crystal, space group, system, functional, Ead of Cl using RPBE [eV], *OH adsorption energy ΔE from RPBE [eV], RPBE adsorption energy of Cl relative to that of OH [eV]
C15 ZrZn2, "Fd-3m, #227", (111) slab, RPBE, -1.95, -1.42, -0.53